When YTeI [Pmmn] is calculated with r2SCAN+D3(BJ), the unit-cell volume (6 atoms) is 229.5 Å³.
When Mn3Fe3Co2Pt2 [P4mm] is calculated with PET-OMat-S (machine-learned potential), the volume of the conventional unit cell is 127.2 Å³ and the number of atoms in the cell is 10.
We ran r2SCAN+rVV10 on Y3Pt2P2 [R-3m] and found that its unit-cell volume (hexagonal axes) is 472.7 Å³ and its number of formula units Z is 3.
When Fe5Co2Pt2Mn [P4/mmm] is calculated with DFT (PBEsol), the volume of the unit cell is 118.2 Å³, the number of formula units Z is 1 and the volume per atom is 11.82 Å³.
When Ni2Cu2Al [I4/mmm] is calculated with r2SCAN+rVV10, the conventional cell volume is 112.0 Å³, the number of formula units Z is 2 and the volume per atom is 11.20 Å³.
We ran hybrid DFT (HSE06) on SrCo2Sn2 [I4/mmm] and found that its unit-cell volume is 207.5 Å³ and its number of atoms in the cell is 10.
When Cu2Ta4O11 [C2221] is calculated with hybrid DFT (HSE06), the unit cell volume is 838.4 Å³ and the number of formula units Z is 4.
We ran DFT (r2SCAN) on BaNiGa3 [I4mm] and found that its cell volume (Z = 2) is 206.9 Å³ and its volume per atom is 20.70 Å³.
We ran DFT (r2SCAN) on Tl2Bi2MgTe5 [P3m1] and found that its unit cell volume (Z = 1) is 356.3 Å³.
When YCuS2 [C2/m] is calculated with HSE12s, the volume of the conventional unit cell (16 atoms) is 335.7 Å³.
When ZrW2C2 [Immm] is calculated with r2SCAN+SOC, the volume of the conventional unit cell is 134.0 Å³ and the number of atoms in the cell is 10.
We ran SevenNet-l3i5+D3(BJ) (machine-learned potential) on GeCO4 [F-43m] and found that its unit cell volume (Z = 4) is 363.9 Å³.